First-principles data

Within r2SCAN, Y6AgAl3 (space group P21/m) is found to have a conventional cell volume (Z = 2) of 509.0 Å³.

scandium(III) sulfide (space group Fddd, orthorhombic) was studied in r2SCAN, where its volume of the conventional unit cell (80 atoms) equals 1708 Å³ and its volume per atom equals 21.35 Å³.

Within PBEsol, Sr$_{3}$Lu$_{2}$O$_{5}$Te (space group P4/mmm, tetragonal) is found to have a conventional cell volume of 203.8 Å³, a number of formula units Z of 1 and a volume per atom of 18.52 Å³.

Within r2SCAN, Ni2AuCu3 (space group P4/mmm) is found to have a cell volume V of 72.47 Å³ and a number of atoms in the cell of 6.

cubic perovskite cesium strontium fluoride was studied in r2SCAN, where its unit cell volume (Z = 1) equals 108.0 Å³.

Within r2SCAN, InAlSb2 (space group R3m) is found to have a volume of the conventional unit cell (hexagonal axes) of 387.2 Å³ and a number of formula units Z of 3.

NbTiGe (space group I4/mmm, tetragonal) was studied in PBEsol, where its volume of the conventional unit cell (12 atoms) equals 191.9 Å³.

Within PBEsol, KCuH$_{2}$ (space group I-42d, tetragonal) is found to have a unit-cell volume of 209.5 Å³, a number of formula units Z of 4 and a volume per atom of 13.09 Å³.

Within LDA, zinc-blende SiGe is found to have a unit-cell volume (8 atoms) of 164.7 Å³.

1:2 ordered perovskite barium magnesium tantalate was studied in r2SCAN, where its unit cell volume equals 205.5 Å³ and its number of atoms in the cell equals 15.

Within r2SCAN, Ba$_{2}$CuO$_{2}$F$_{2}$ (space group I4/mmm, tetragonal) is found to have a volume of the conventional unit cell of 223.7 Å³ and a number of atoms in the cell of 14.

LiOs2Be7Si2 (space group R3m) was studied in r2SCAN, where its unit cell volume (hexagonal axes, 36 atoms) equals 332.3 Å³.

Sc$_{3}$GaO (space group Pm-3m, cubic) was studied in r²SCAN+D3(BJ)-ATM, where its unit cell volume equals 80.66 Å³, its number of atoms in the cell equals 5 and its volume per atom equals 16.13 Å³.

Within PET-MAD-S 1.6 (machine-learned potential), K4PdPtH4 (space group Cmmm) is found to have a volume of the unit cell of 404.9 Å³, a number of formula units Z of 2 and a volume per atom of 20.24 Å³.

Within PET-OMat-S (machine-learned potential), Pb$_{5}$S$_{4}$Se (space group I-4m2, tetragonal) is found to have a unit cell volume of 744.9 Å³ and a number of atoms in the cell of 20.

Within r2SCAN, Na$_{2}$CdIrO$_{4}$ (space group P2/m, monoclinic) is found to have a unit cell volume of 95.60 Å³, a number of formula units Z of 1 and a volume per atom of 11.95 Å³.

Zn$_{2}$Cr$_{3}$AlSe$_{8}$ (space group R-3m, rhombohedral) was studied in HSE06, where its volume of the conventional unit cell (hexagonal axes) equals 882.6 Å³ and its number of atoms in the cell equals 42.

Mn$_{3}$Au$_{2}$Al (space group Fd-3m, cubic) was studied in PBE, where its unit-cell volume (Z = 16) equals 1608 Å³ and its volume per atom equals 16.75 Å³.

Within r²SCAN+rVV10, LuSc$_{2}$Tc (space group P4/mmm, tetragonal) is found to have a volume of the conventional unit cell (Z = 1) of 87.64 Å³.

Within MACE-MPA-0 (machine-learned potential), CsKLi$_{2}$Cl$_{4}$ (space group Cmmm, orthorhombic) is found to have a cell volume V of 484.7 Å³ and a number of formula units Z of 2.

Hg$_{2}$SeS$_{4}$ (space group C2, monoclinic) was studied in r2SCAN, where its unit cell volume (14 atoms) equals 368.5 Å³ and its volume per atom equals 26.32 Å³.

Within rev-vdW-DF2, CrB-type scandium monosilicide is found to have a conventional cell volume (8 atoms) of 143.4 Å³.

Within r2SCAN, marcasite-type chromium diantimonide is found to have a volume of the unit cell (Z = 2) of 140.9 Å³ and a volume per atom of 23.49 Å³.

Bi$_{2}$Ge$_{5}$Te$_{8}$ (space group P-3m1, trigonal) was studied in r²SCAN+rVV10, where its unit cell volume equals 436.4 Å³ and its number of formula units Z equals 1.

Nb$_{2}$Se$_{5}$ (space group C2/m, monoclinic) was studied in PBEsol (remark: doubtful), where its conventional cell volume (Z = 2) equals 417.4 Å³ and its volume per atom equals 29.81 Å³.

yttrium niobate (space group P2$_{1}$, monoclinic) was studied in SevenNet-0 (machine-learned potential), where its unit cell volume equals 150.0 Å³ and its number of formula units Z equals 2.

Ta$_{4}$Ru$_{5}$ (space group I4/mmm, tetragonal) was studied in PBEsol, where its volume of the conventional unit cell equals 274.5 Å³ and its number of formula units Z equals 2.

BaSc2(SeO3)4 (space group P-1) was studied in r²SCAN+rVV10, where its cell volume V equals 292.8 Å³ and its number of formula units Z equals 1.

ZrTaIr$_{2}$ (space group Pm, monoclinic) was studied in optB88-vdW, where its unit cell volume equals 70.22 Å³ and its number of atoms in the cell equals 4.

SrAu$_{3}$Al$_{2}$ (space group Cmcm, orthorhombic) was studied in r2SCAN, where its volume of the conventional unit cell equals 503.0 Å³ and its number of formula units Z equals 4.

Within r2SCAN, Mg3Pd2AgIn3 (space group P-62m) is found to have a unit-cell volume (Z = 1) of 172.0 Å³.

Zr$_{3}$Al (space group Pm-3m, cubic) was studied in EAM (force field), where its cell volume V (4 atoms) equals 89.52 Å³.